DFT results

Sc$_{4}$YSe$_{6}$ (Cmcm) by HSE06 -> calculated band gap 0.00 eV
GaPdLaN (P4/nmm) by r2SCAN -> formation energy -1.10 eV per atom
BiCa$_{3}$Br$_{3}$ (Pm$\bar{3}$m) by HSE06 -> calculated band gap 2.40 eV
cubic CoAl$_{2}$O$_{4}$ (100)/rock-salt LiF (100) by r2SCAN+rVV10 with HSE06 band edges -> valence offset (film less substrate) 2.03 eV, conduction offset (film less substrate) -4.73 eV
Al$_{2}$CaI$_{8}$ (C2/m) by r2SCAN+rVV10 -> field gradient Vzz (Ca) -0.70 ×10²¹ V/m², field gradient's asymmetry (Ca) 0.64, quadrupole coupling size (Ca) 0.688 MHz, highest NQR line (Ca) 0.141 MHz, field gradient Vzz (Al) -1.02 ×10²¹ V/m², field gradient's asymmetry (Al) 0.37
SrCa3Ni2 (C2/m) by r2SCAN+rVV10 -> log moment slope with log volume 2.00, hydrostatic bulk modulus 20.8 GPa
Zn2(BO3)(OH) (P21), (10-1) surface by r2SCAN+rVV10 -> surface semilocal ionisation energy 5.75 eV, surface semilocal electron affinity 2.18 eV
Rb2AgCl7 (I4/mmm) by RS-DDH -> calculated band gap 2.00 eV
Mn$_{4}$Nb$_{3}$Hf (P4/mmm) by r2SCAN -> reflectance (450 nm) 63 %, reflectance (550 nm) 62 %, reflectance (633 nm) 60 %, reflectance (650 nm) 60 %
AlInN$_{2}$ (R3m), under biaxial strain of -1.5% in the (10$\bar{1}$0) plane by B3PW91 -> calculated smallest direct gap 2.354 eV [measured: Al0.5In0.5N (alloy, wurtzite, P63mc): optical gap 2.56 eV (film, sputtered on sapphire, degenerate n-type 10^20-10^21 cm-3, Burstein-Moss shifted)]
AuMnKS$_{2}$ (Cmme) by r2SCAN+rVV10 -> electron density of states mass 0.57 m_e, effective density of conduction states at 300 K 1.1e+19 per cm³, distance to the next conduction band of its spin 0.25 eV, hole mass 2.0 m_e, hole density of states mass 3.6 m_e, effective density of valence states at 300 K 1.7e+20 per cm³
La$_{2}$CaO$_{4}$ (Fd$\bar{3}$m) by TPSS -> mean electron effective mass 0.90 electron masses
NbTiRaNaO$_{6}$ (F$\bar{4}$3m) by r2SCAN -> energy above hull 53 meV/atom, cohesive energy 6.04 eV/atom, density 6.30 g/cm³, formation energy with spin-orbit coupling -2.973 eV/atom
PtIrCa$_{4}$ (C2/c) by r2SCAN -> colour CIELAB (L*) 75, colour CIELAB (a*) -2, colour CIELAB (b*) 10, colour CIELAB (C*) 10
Ru$_{2}$La$_{2}$Ge$_{2}$C (C2/m) by r2SCAN -> plasma frequency 2.73 eV, rms Fermi velocity 3.27 ×10⁵ m/s, resistivity times mean free path 23.6 ×10⁻¹⁶ Ω m², lowest plasma frequency 2.00 eV, highest plasma frequency 3.34 eV, resistivity times mean free path along best axis 16.5 ×10⁻¹⁶ Ω m²
GdAl2Si2 (P-3m1) by HSE06 -> density of states within about 0.4 eV of the Fermi level 0.266 states/eV per atom, spin polarisation near the Fermi level 9.43 %, largest spin moment on one atom 7.145 μB
Ca3Ga4Ge4 (C2/m) by r2SCAN -> electrons per atom (filled shells, Ga 4s) 1.2, band centre from the Fermi level (filled shells, Ga 4s) -6.48 eV, electrons per atom (filled shells, Ga 4p) 2.3, band centre from the Fermi level (filled shells, Ga 4p) -3.76 eV, electrons per atom (filled shells, Ge 4s) 1.4, band centre from the Fermi level (filled shells, Ge 4s) -8.96 eV
Cr$_{2}$MoSi$_{6}$ (C222), at 300 kelvin by r2SCAN -> cubic forces at classical thermal displacements percent of harmonic 11, four phonon percent of heat carrying phonons scattering 4, tunnelling percent of conductivity 1
Zn3Se2S (Cc), Li on Zn's site, site 4a at 0 0.08 0, in the growth that favours it most by r2SCAN with HSE06 band edges -> formation energy with Fermi level at valence band top (charge +1) 1.95 eV, formation energy with Fermi level at valence band top (charge 0) 1.17 eV, formation energy with Fermi level at valence band top (charge -1) 1.26 eV
γ-Sr$_{2}$GeSe$_{4}$, selenium-site fluorine (FSe), Wyckoff position 4b at (0.25, 0.08, 0.81), most favourable chemical potential limit for the defect by r2SCAN+rVV10 with HSE06 band edges (remark: further charges may be stable) -> formation energy with Fermi level at valence band top (charge +1) -0.23 eV, formation energy with Fermi level at valence band top (charge 0) 1.54 eV, formation energy with Fermi level at valence band top (charge -1) 3.15 eV
tetragonal TaAs (103)/cubic AlAs (110) interface by r2SCAN+rVV10 -> shortest distance across 2.42 Å, interface dipole 0.26 eV
Cr$_{7}$Ti$_{6}$ (R$\bar{3}$m) by r2SCAN -> states at the Fermi level per eV per atom of its element (Ti 3d) 0.77, states at the Fermi level per eV per atom of its element (Cr 3d) 0.66
Pd$_{2}$Ba$_{3}$As$_{4}$ (C2/m) by r2SCAN+rVV10 -> permittivity at 633 nm (ε1) 8.1, permittivity at 633 nm (ε2) 13
tetragonal TaYBa$_{2}$O$_{6}$, electron self-trapping by r2SCAN -> level below conduction band 0.71 eV, distortion energy 0.71 eV